trigonal Se (space group P3₁21) | HSE | theoretical band gap 1.57 eV [observed: band gap = 1.8 eV (0 K)]
Li₃AlAs₂ (space group Ibam) | HSE | theoretical band gap 1.71 eV